Calculated properties

With LDA, we obtain for ordered MgS₀.₅Se₀.₅ (P3m1, trigonal) a volume of the conventional unit cell of 189.0 Å³, a number of atoms in the cell of 8 and a volume per atom of 23.62 Å³.

Calculations on RbUF₄ (P-6, hexagonal) with r²SCAN yield a cell volume (Z = 3) of 293.9 Å³ and a volume per atom of 16.33 Å³.

With r²SCAN, we obtain for CoPdAgIn (Pmmm, orthorhombic) a volume of the unit cell of 64.35 Å³ and a number of formula units Z of 1.

With PET-OMAD-S (machine-learned potential), we obtain for CdInPS (R3m, rhombohedral) a cell volume V (hexagonal axes) of 301.5 Å³ and a number of atoms in the cell of 12.

Calculations on ordered Hg₀.₂Zn₀.₈S (I-4m2, tetragonal) with r²SCAN yield a cell volume V (20 atoms) of 414.5 Å³.

Calculations on Nb₁₂SnGe₂Te (Fm-3, cubic) with r²SCAN yield a unit-cell volume of 1137 Å³ and a number of formula units Z of 4.

Calculations on InGa₂P₂Sb (P3m1, trigonal) with GGA-PBE yield a conventional cell volume of 154.7 Å³ and a number of atoms in the cell of 6.

With HSE, we obtain for Rb₂YBiS₄ (P2/m, monoclinic) a unit-cell volume of 224.1 Å³ and a number of atoms in the cell of 8.

Calculations on Ba₄GeBr₁₀ (I4/m, tetragonal) with r²SCAN yield a unit cell volume of 1086 Å³, a number of atoms in the cell of 30 and a volume per atom of 36.19 Å³.

Calculations on MnNi₃Cu₄ (C2/m, monoclinic) with r²SCAN yield a conventional cell volume of 180.6 Å³ and a number of atoms in the cell of 16.

With GGA-PBEsol, we obtain for CsCu₂VSe₄ (Ama2, orthorhombic) a conventional cell volume of 818.6 Å³ and a number of atoms in the cell of 32.

With r²SCAN, we obtain for K₄BaBi₂ (R3m, rhombohedral) a conventional cell volume (hexagonal axes, Z = 3) of 918.1 Å³.

Calculations on HfTiSe4 (Pmn21) with PET-OMat-S (machine-learned potential) yield a cell volume of 309.4 Å³, a number of formula units Z of 2 and a volume per atom of 25.79 Å³.

Calculations on Ga₂B₂N₃P (Cm, monoclinic) with GGA-PBE yield a volume of the conventional unit cell (16 atoms) of 166.1 Å³ and a volume per atom of 10.38 Å³.

With BLYP, we obtain for HgPdAu₆ (I4/mmm, tetragonal) a volume of the conventional unit cell (Z = 2) of 311.0 Å³.

Calculations on Ni2CoS4 (Imma) with r²SCAN yield a volume of the unit cell of 407.4 Å³ and a number of formula units Z of 4.

With r²SCAN, we obtain for ZnNbN (Pnma, orthorhombic) a volume of the unit cell of 160.1 Å³ and a number of formula units Z of 4.

With r2SCAN+U, we obtain for Li₆Ni₅Al₈O₂₀ (Cm, monoclinic) a cell volume of 662.2 Å³ and a number of atoms in the cell of 78.

Calculations on AlRhH6 (R-3m) with PET-OMat-S (machine-learned potential) yield a unit cell volume (hexagonal axes) of 164.9 Å³ and a number of atoms in the cell of 24.

With MACE-MPA-0 (machine-learned potential), we obtain for La₂FeAlO₆ (P4/mmm, tetragonal) a cell volume V (10 atoms) of 116.7 Å³.

With r2SCAN+U, we obtain for NaCrGe₂O₆ (C2/c, monoclinic) a volume of the conventional unit cell of 457.2 Å³, a number of atoms in the cell of 40 and a volume per atom of 11.43 Å³.

With r²SCAN, we obtain for YPd₄P₂ (Cmmm, orthorhombic) a unit cell volume of 223.7 Å³, a number of formula units Z of 2 and a volume per atom of 15.98 Å³.

Calculations on hcp Ge (P63/mmc) with LDA yield a conventional cell volume (2 atoms) of 36.33 Å³.

Calculations on Y₃BiO₆ (R-3, rhombohedral) with HSE yield a volume of the unit cell (hexagonal axes) of 927.0 Å³ and a number of formula units Z of 6.

With GGA-PBEsol, we obtain for Cu₂CdSnSe₄ (copper cadmium tin selenide) (Fmm2, orthorhombic) a conventional cell volume (Z = 4) of 770.6 Å³.

With GGA-PBEsol, we obtain for WGeO₄ (R-3m, rhombohedral) a unit cell volume (hexagonal axes, 36 atoms) of 1013 Å³.

Calculations on D022 vanadium trialuminide (I4/mmm, tetragonal) with LDA yield a unit cell volume (Z = 2) of 112.7 Å³.

With GFN1-xTB (tight binding), we obtain for hcp titanium a unit cell volume of 36.46 Å³ and a number of atoms in the cell of 2.

Calculations on PbBrF (P4/nmm) with rVV10 yield a unit cell volume of 137.2 Å³ and a number of atoms in the cell of 6.

Calculations on RbKAuAs (P2₁/m, monoclinic) with r2SCAN+rVV10 yield a cell volume of 241.7 Å³ and a number of atoms in the cell of 8.

Calculations on CaZnAs (C2/m) with HISS yield a conventional cell volume of 274.8 Å³ and a number of formula units Z of 4.

With SevenNet-l3i5 (machine-learned potential), we obtain for AuAlTeSe (P4mm, tetragonal) a volume of the conventional unit cell of 186.3 Å³ and a number of atoms in the cell of 8.